{"formula": "ordered BeGeAs₁.₅P₀.₅", "sg": "C2", "case": "oxygen replacing phosphorus, in the growth that favours it most", "xc": "r2SCAN with HSE06 band edges", "formation energy with the Fermi level at midgap [eV]": 3.67}
{"formula": "Li3NbO4", "sg": "P2/c", "case": "Mg on Li's site, site 2e at 0 0.63 0.25, in the growth that favours it most", "xc": "r2SCAN with HSE06 band edges", "formation energy with the Fermi level at midgap [eV]": -1.07}
{"formula": "AgPO₃", "sg": "P2₁/c", "case": "copper interstitial, in the growth that favours it most", "xc": "r2SCAN with HSE06 band edges", "remark": "further charges may be stable", "formation energy with the Fermi level at midgap [eV]": 1.63}
{"formula": "BaHgSe2", "sg": "Pmc21", "case": "La on Ba's site, site 2a at 0 0.1 0, in the growth that favours it most", "xc": "r2SCAN+rVV10 with HSE06 band edges", "remark": "further charges may be stable", "formation energy with the Fermi level at midgap [eV]": -0.29}
{"formula": "Ba2Cu2Cd2S5", "sg": "C2/m", "case": "La on Ba's site, in the growth that favours it most", "xc": "r2SCAN with HSE06 band edges", "formation energy with the Fermi level at midgap [eV]": 1.19}
{"formula": "Ba5Se4S", "sg": "Immm", "case": "interstitial Ba, in the growth that favours it most", "xc": "r2SCAN+rVV10 with HSE06 band edges", "remark": "further charges may be stable", "formation energy with the Fermi level at midgap [eV]": 1.14}
{"formula": "Bi₂Se₂S", "sg": "Pnma", "case": "antisite selenium on the bismuth sublattice, site 4c at 0.34 0.25 0.96, in the growth that favours it most", "xc": "r2SCAN+rVV10 with HSE06 band edges", "formation energy with the Fermi level at midgap [eV]": 0.83}
{"formula": "BaMgAsF", "sg": "P4/nmm", "case": "antisite arsenic on the fluorine sublattice, in the growth that favours it most", "xc": "r2SCAN with HSE06 band edges", "remark": "further charges may be stable", "formation energy with the Fermi level at midgap [eV]": 2.95}
{"formula": "kesterite Cu₂ZnGeS₄", "case": "hydrogen interstitial, in the growth that favours it most", "xc": "r2SCAN with HSE06 band edges", "formation energy with the Fermi level at midgap [eV]": 1.86}
{"formula": "BiSe₂", "sg": "C2/m", "case": "vacant selenium site, site 4i at 0.39 0 0.93, in the growth that favours it most", "xc": "r2SCAN+rVV10 with HSE06 band edges", "formation energy with the Fermi level at midgap [eV]": 0.96}
{"formula": "Ga5As3S3", "sg": "Pmm2", "case": "Pm on Ga's site, site 2g at 0 0.35 0.03, in the growth that favours it most", "xc": "r2SCAN with HSE06 band edges", "formation energy with the Fermi level at midgap [eV]": 1.29}
{"formula": "orthorhombic SiSe₂", "case": "aluminum replacing silicon, in the growth that favours it most", "xc": "r2SCAN+rVV10 with HSE06 band edges", "remark": "further charges may be stable", "formation energy with the Fermi level at midgap [eV]": 0.21}
{"formula": "clinoenstatite (MgSiO₃)", "sg": "P2₁/c", "case": "hydrogen interstitial, in the growth that favours it most", "xc": "r2SCAN with HSE06 band edges", "formation energy with the Fermi level at midgap [eV]": 1.20}
{"formula": "kawazulite (Bi₂Te₂Se)", "case": "interstitial selenium, in the growth that favours it most", "xc": "r2SCAN+rVV10 with HSE06 band edges", "remark": "further charges may be stable", "formation energy with the Fermi level at midgap [eV]": 1.63}
{"formula": "ZrP2S6", "sg": "P42/m", "case": "S vacancy, site 4j at 0.18 0.84 0, in the growth that favours it most", "xc": "r2SCAN with HSE06 band edges", "remark": "From another starting structure this defect rearranged the whole cell, so a lower form exists, its energies are upper limits, and its levels may be wrong", "formation energy with the Fermi level at midgap [eV]": 0.68}
{"formula": "Janus SnSeS", "sg": "P3m1", "case": "S vacancy, in the growth that favours it most", "xc": "r2SCAN+rVV10 with HSE06 band edges", "remark": "further charges may be stable", "formation energy with the Fermi level at midgap [eV]": 1.37}